We ran HSE06+SOC on IrGeP in Pmn21, No. 31 and found that its carrier concentration n = p in the undoped material at 300 K is 1.3e+15 cm^-3, its carrier concentration n = p in the undoped material at 600 K is 4.2e+17 cm^-3 and its carrier concentration n = p in the undoped material at 900 K is 4.8e+18 cm^-3.
We ran r²SCAN on Ba5Ru2O9Br2 in P63/mmc, No. 194 (calculated at 300 K) and found that its v_median of heat carriers along the axis of largest κ is 1.8 km s⁻¹ and its median phonon lifetime (heat-carrying modes, κ_max direction) is 6.2 ps.
We ran GW (G0W0@r²SCAN) on SrAs in P-62m, No. 189 and found that its calculated Eg is 1.2 eV.
We ran r²SCAN on Pt3Sb in I4/mmm and found that its unscreened free-carrier plasma energy ħω_p is 2.09 eV, its lowest of the three principal unscreened plasma energies is 1.13 eV, its ħω of the lowest plasmon is 14.16 eV, its solar energy absorption of an opaque layer is 40 %, its visible transmittance T_vis at a film thickness of 10 nm is 8 % and its spectral width of the hyperbolic regime is 0.00 eV.
When CoAsO4 in C2/m, No. 12 is calculated with r²SCAN+U and r²SCAN+U+rVV10, the max. polar LO freq. is 737 cm^-1.
When Mn in Cmcm, No. 63 is calculated with r²SCAN, the EFG tensor eigenvalue Vzz for Mn is 1.31 ×10²¹ V/m², the EFG asymmetry parameter η at the Mn site is 0.56, the Mn quadrupolar coupling magnitude is 10.5 MHz and the highest Mn NQR frequency is 2.99 MHz.
When FeSn2 in I4/mcm, No. 140 (double counting: fixed, bands: r2scan, kelvin: 600) is calculated with r²SCAN+DMFT at 600 K with a fixed double counting, the magnetic-ion character at the poorer band edge in DMFT, set to 0 if gapless or if a wide band determines the gap is 0.00 %.
When BaPtSn2 in R-3m, No. 166 is calculated with PBEsol, the volume is 27 A^3/atom.
We ran r²SCAN+rVV10 with HSE06 band edges on an antimony-on-nitrogen antisite in hexagonal antiperovskite Ba3SbN in P63/mmc, No. 194 and found that its emission FWHM at 300 K for electron capture in charge state +1 is 0.35 eV.
We ran r²SCAN+rVV10 on AgBeCl3 in P21/c, No. 14 and found that its ΔE_hull is 38 meV per atom, its cohesive energy (E_coh) is 3.45 eV/atom and its ρ is 3.34 g cm⁻³.
When Ag5Pt in Pmmm, No. 47 is calculated with r²SCAN, the volume is 17 A^3/atom.
When La2CoAlO6 in R-3, No. 148 (calculated at 600 K) is calculated with r²SCAN+U, the third- to second-order force ratio F3/F2 in percent at classical thermal displacements is 19, the percent of heat-carrying phonon scattering due to four-phonon processes is 20 and the percentage of lattice thermal conductivity from wave-like tunnelling is 28.
When NiAu2F8 in C2/m, No. 12 is calculated with r²SCAN+rVV10, the ρ is 6.907 g cm⁻³, the avg. NN distance rNN is 1.936 Å, the unit cell dimension a is 8.814 Å, the unit-cell parameter b is 6.388 Å, the unit-cell parameter c is 5.279 Å and the β (conventional cell) is 102.0 deg.
When VMo6 in R-3m, No. 166 is calculated with r²SCAN, the unscreened free-carrier plasma energy ħω_p is 7.23 eV, the ħω of the lowest plasmon is 11.19 eV, the plasmonic quality factor −ε1/ε2 at 633 nm is 0.05, the solar energy absorption of an opaque layer is 34 %, the visible transmittance T_vis at a film thickness of 10 nm is 14 % and the spectral width of the hyperbolic regime is 0.00 eV.
When NiV11O18 in P1 is calculated with r²SCAN+U, the magnetic moment at the Ni site is -1.63 μB.
We ran r²SCAN+rVV10 on La3IrS2 in I4/mmm, No. 139 and found that its shortest La–Ir bond length is 2.78 Å and its shortest La–S bond length is 2.98 Å.
We ran r²SCAN+SOC on Ag3CrO4Cl in P4/nmm, No. 129 (remark: The undoped crystal's own electrons and holes change the coefficient by 10 μV/K or more up to 10¹⁸ per cm³ at 900 K, and the second set's often at heavier doping and lower temperature too. Those values hang on the gap, and on giving electrons and holes the same relaxation time. r2SCAN usually makes a gap too narrow. HSE06 gives these bands a gap of 2.25 eV) and found that its thermopower S (undoped, a direction, 900 K) is -336 μV/K and its Seebeck tensor component Scc at 900 K without doping is 545 μV/K.
When electrons in the conduction band of Sr3Sn2O7 in I4/mmm, No. 139 is calculated with HSE06+SOC, the Seebeck coefficient at 600 K and a carrier concentration of 1e+18 cm⁻³ is -447 μV/K, the Seebeck coefficient at 600 K and a carrier concentration of 1e+19 cm⁻³ is -253 μV/K and the Seebeck coefficient at 600 K and a carrier concentration of 1e+20 cm⁻³ is -94 μV/K.
When TiNb4Zn in P4/mmm, No. 123 is calculated with r²SCAN, the unscreened plasma frequency is 4.89 eV, the root-mean-square Fermi velocity is 3.47 ×10⁵ m/s, the bulk resistivity × electron mean free path is 7.80 ×10⁻¹⁶ Ω m², the lowest Drude plasma frequency is 3.56 eV, the ωp,max is 5.43 eV and the ρλ product along the best axis is 6.25 ×10⁻¹⁶ Ω m².
When MoMnCo21B6 in F-43m, No. 216 is calculated with r²SCAN, the magnetization M is 1.0 μB/atom.
We ran r²SCAN on La2Y3Si4 in P21/c, No. 14 and found that its unscreened plasma frequency is 1.67 eV, its root-mean-square Fermi velocity is 2.05 ×10⁵ m/s, its bulk resistivity × electron mean free path is 38.4 ×10⁻¹⁶ Ω m², its lowest Drude plasma frequency is 1.47 eV, its ωp,max is 1.79 eV and its ρλ product along the best axis is 34.1 ×10⁻¹⁶ Ω m².
When K2Ce2HfS6 in C2/m, No. 12 is calculated with r²SCAN+rVV10, the mh* (∥ b) is 25 m_0 and the m*h,a is 32 m_0.
We ran r²SCAN on tI32-BaGe3 and found that its enthalpy of formation is -0.3 eV/atom.
We ran r²SCAN on Pd3CrS4 in P-43m, No. 215 and found that its mean Bader charge on palladium atoms is 0.27 e, its mean Bader charge on chromium atoms is 1.20 e and its mean Bader charge on sulfur atoms is -0.51 e.